Simulation summary

R3m GeTe(11-20) on Fm-3m HfO2(110) / r2SCAN+rVV10 / work of separation 0.89 J/m² / shortest distance across 1.85 Å / interface dipole 2.56 eV
triclinic Y$_{6}$Ge$_{2}$As$_{3}$Se [P-1], neutral antisite As on the Ge sublattice, supercell of 36 atoms / HSE06 / density of states within about 0.4 eV of the Fermi level 0.234 states/eV per atom
hexagonal SnTe [P6$_{3}$/mmc] / r2SCAN+rVV10 / band centre from the Fermi level (filled shells, Te 5p) -3.26 eV
orthorhombic Cd$_{3}$SeS$_{2}$ [Fdd2] / r2SCAN and r2SCAN+rVV10 (remark: signs depend on the cell's orientation) / electrons' part of the Pockels coefficient (r42) -2.31 pm/V / electrons' part of the Pockels coefficient (r23) -2.32 pm/V / electrons' part of the Pockels coefficient (r51) 2.30 pm/V / electrons' part of the Pockels coefficient (r13) 2.30 pm/V / electrons' part of the Pockels coefficient (r33) 0.00 pm/V
Fe–Co–Nb–P glass (59 at.% Fe, 18 at.% Co, 16 at.% Nb and 7 at.% P) / r2SCAN (remark: a learned potential made the glass) / density 7.93 g/cm³
urea phase IV (CH$_{4}$N$_{2}$O), at a pressure of 0.5 GPa / r2SCAN+rVV10 (remark: doubtful) / mean electron effective mass 1.79 m_e
orthorhombic CuFe$_{2}$S$_{3}$ / r2SCAN / rms displacement along one axis at 298 K (Cu) 0.120 Å / rms displacement along one axis at 298 K (Fe) 0.101 Å / rms displacement along one axis at 298 K (S) 0.101 Å
La3FeO6 [Cmc21] / r2SCAN+U and HSE06 (remark: signs depend on the cell's orientation) / piezoelectric stress coefficient (e15) 0.18 C/m² / piezoelectric stress coefficient (e24) 0.05 C/m² / piezoelectric stress coefficient (e31) -0.18 C/m² / piezoelectric stress coefficient (e32) -0.33 C/m² / piezoelectric stress coefficient (e33) -0.01 C/m²
orthorhombic Sc$_{2}$Rh$_{5}$In [Pbam] / r2SCAN / states at the Fermi level per eV per atom of its element (Sc 3d) 0.34 / states at the Fermi level per eV per atom of its element (Rh 4d) 0.78 / states at the Fermi level per eV per atom of its element (In 5s) 0.040 / states at the Fermi level per eV per atom of its element (In 5p) 0.40
monoclinic Tl$_{3}$SbS$_{3}$ [Cm] / r2SCAN / density 5.983 g/cm³ / mean distance to the nearest neighbour 2.583 Å / lattice constant a 14.84 Å / lattice constant b 4.288 Å / lattice constant c 7.489 Å / β of the conventional cell 104.5 °
orthorhombic ZrTaB$_{2}$ [Amm2] / r2SCAN / mean Bader charge (Zr) 1.50 e / mean Bader charge (Ta) 0.86 e / mean Bader charge (B) -1.18 e
tetragonal ordered W$_{2}$Si$_{0.25}$Ge$_{0.75}$ [P422] / AM05 / volume 14.8 Å³/atom
tetragonal K$_{4}$H$_{3}$F [I4/mmm] / PBEsol / mean electron effective mass 0.80 m_e
rhombohedral Sr$_{3}$Pt$_{8}$Au [R3m] / r2SCAN / shear modulus 56.0 GPa / Young's modulus 148 GPa / Poisson ratio 0.32 / density 14.6 g/cm³ / hydrostatic bulk modulus 141 GPa / universal anisotropy index 0.16
monoclinic LaErS$_{3}$ [P2$_{1}$/m] / r2SCAN (remark: 4f levels left out) / energy above hull 0.0 meV/atom / density 5.68 g/cm³
tetragonal BaCu$_{4}$Al$_{2}$ [I4/mcm] / r2SCAN / states at the Fermi level 0.49 per eV per atom
La4Ag3Zn2 [P-3m1] / r2SCAN / shear modulus 17.1 GPa / Young's modulus 46.4 GPa / Poisson ratio 0.36 / density 7.29 g/cm³ / hydrostatic bulk modulus 54.4 GPa / universal anisotropy index 0.95
chi-phase Hf$_{5}$Re$_{24}$ / r2SCAN / mean Bader charge (Hf) 1.68 e / mean Bader charge (Re) -0.35 e
ZnTe [F-43m] / r2SCAN+rVV10 / formation energy -0.53 eV/atom; vs experiment: formation enthalpy = -28.1 kcal/mol, or -0.609 eV/atom (298 K)
Ta3Ir [Pm-3n] / r2SCAN / field gradient Vzz (Ta) 14.0 ×10²¹ V/m² / field gradient's asymmetry (Ta) 0.00 / quadrupole coupling size (Ta) 1072 MHz / highest NQR line (Ta) 230 MHz / field gradient Vzz (Ir) 0.00 ×10²¹ V/m²
tetragonal Ba$_{3}$Hf$_{2}$O$_{7}$ [I4/mmm], antisite Hf on the Ba sublattice, on the 4e position, fractional coordinates 0, 0, 0.19 / DD-RSH-CAM (remark: further charges may be stable) / transition level above valence band (+2/+1) 5.16 eV / transition level below conduction band (+2/+1) 1.25 eV / transition level above valence band (+1/0) 5.29 eV / transition level below conduction band (+1/0) 1.12 eV
Y6AsP3Se2 [C2/m] / r2SCAN / resistivity times mean free path along worst axis 24.8 ×10⁻¹⁶ Ω m²
monoclinic Bi$_{3}$Mn$_{2}$O$_{7}$ [P2$_{1}$] / r2SCAN+U / electron density of states mass 2.1 m_e / effective density of conduction states at 300 K 7.4e+19 per cm³ / distance to the next conduction band of its spin 1.01 eV / hole mass 3.6 m_e / hole density of states mass 11 m_e / effective density of valence states at 300 K 9.4e+20 per cm³
orthorhombic LaMg$_{10}$Zn$_{2}$ [Fmmm] / r2SCAN / formation energy -0.11 eV/atom